{"compound": "monoclinic Rh3PtSn4", "space_group": "Pm", "method": "DFT-r2SCAN", "modulus of elasticity in shear [GPa]": 48.3, "Young's modulus [GPa]": 129, "Poisson coefficient": 0.33, "density [g cm⁻³]": 10.7, "bulk modulus (K) [GPa]": 117, "elastic anisotropy (universal index)": 2.0}
{"compound": "orthorhombic Li2AgRhF8", "space_group": "Cmmm", "method": "DFT-r2SCAN", "electron effective mass along the a axis [mₑ]": 25, "b-axis electron effective mass [mₑ]": 25}
{"compound": "ScMgRuCu", "space_group": "F-43m", "method": "DFT-r2SCAN", "Re(ε) at 633 nm": -5.2, "imaginary relative permittivity (2nk) at 633 nm": 15}
{"compound": "monoclinic Lu2Zr2O7", "space_group": "C2/m", "method": "DFT-r2SCAN", "directionally averaged hole effective mass (harmonic mean) [mₑ]": 2.027}
{"compound": "orthorhombic BaP10", "space_group": "Cmc2_1", "system": "conduction-band electrons", "method": "HSE06 + spin-orbit coupling", "thermopower S with 1e+18 carriers/cm³ at 900 K [uV/K]": -751, "thermopower S with 1e+19 carriers/cm³ at 900 K [uV/K]": -553, "thermopower S with 1e+20 carriers/cm³ at 900 K [uV/K]": -355, "thermopower S with 1e+21 carriers/cm³ at 900 K [uV/K]": -159}
{"compound": "tetragonal KTlCl4", "space_group": "I4_1/a", "system": "(001) slab, 7.5 Å thick film", "method": "DFT-HSE06", "γ_surf [J/m²]": 0.06}
{"compound": "La2NiScO6", "space_group": "P21/c", "method": "r2SCAN+U", "Ni–O nearest-neighbor distance [angstrom]": 1.90, "Sc–O nearest-neighbor distance [angstrom]": 2.06, "La–O nearest-neighbor distance [angstrom]": 2.36}
{"compound": "orthorhombic Hf2VSi2Ge", "space_group": "Cmmm", "method": "DFT-HSE06", "computed band-gap energy [eV]": 0.00}